Simulation summary

r²SCAN with HSE06 band edges run on MgGeN2 in #8, H at an interstitial site, Δμ at the growth limit of lowest defect ΔHf finished: defect formation energy with EF halfway between the VBM and CBM = 0.95 eV